Computed values

Calculations on a sheet of Po2Bi2S (two layers, turned 180°, Po over Po) with LDA (VWN) yield a calculated direct gap E_g,dir of 0.566 eV.
With HSE06+SOC, we obtain for the interface of InP with In0.5625Al0.25Ga0.1875As, (001) orientation, at the in-plane lattice constant of InP an E_c(In0.5625Al0.25Ga0.1875As) - E_c(InP) of -0.080 eV, an E_v(InP) - E_v(In0.5625Al0.25Ga0.1875As) of -0.323 eV, a calculated band gap of InP of 1.384 eV and a calculated band gap of In0.5625Al0.25Ga0.1875As of 0.981 eV.
With DFT-PBEsol, we obtain for ZnAgCl3 (P-31m) a bulk elastic modulus of 27 GPa.
With DFT-r2SCAN, we obtain for half-Heusler ZrCoSb(331) surface (F-43m) (spin-paired calculation) (remark: may be polar) a surface energy σ of 2.0 J/m^2.